First-principles data

Task: estimate the DFT (r2SCAN) result for tetragonal Li₂EuGeS₄ (I4̄2m, no. 121).
Answer: 11 component of the elastic stiffness tensor in Voigt notation 91.4 GPa, 12 component of the elastic stiffness tensor in Voigt notation 26.9 GPa, 13 component of the elastic stiffness tensor in Voigt notation 30.4 GPa, 33 component of the elastic stiffness tensor in Voigt notation 57.8 GPa, 44 component of the elastic stiffness tensor in Voigt notation 27.8 GPa and 66 component of the elastic stiffness tensor in Voigt notation 29.4 GPa

Q: What does DFT (r2SCAN) give for SrMgPt2Ga4 (Amm2)?
A: The 11 component of the elastic stiffness tensor in Voigt notation is 103 GPa, the 12 component of the elastic stiffness tensor in Voigt notation is 85.9 GPa, the 13 component of the elastic stiffness tensor in Voigt notation is 44.4 GPa, the 22 component of the elastic stiffness tensor in Voigt notation is 157 GPa, the 23 component of the elastic stiffness tensor in Voigt notation is 52.7 GPa and the 33 component of the elastic stiffness tensor in Voigt notation is 106 GPa.